We ran PBEsol on cubic TiRhNiAl in F-43m and found that its density of electronic states g(E) within roughly 0.2 eV on either side of the Fermi level is 0.875 states/eV per atom, its average v_F is 2.753 10⁵ m/s, its Hill-averaged shear modulus G_H is 43.48 GPa, its VRH-averaged elastic modulus E is 121.4 GPa, its C11 is 208.8 GPa and its C12 is 188.0 GPa. We ran RPBE on C15 HfFe2(311) surface in Fd-3m and found that its N adsorption energy (RPBE) is -2.14 eV.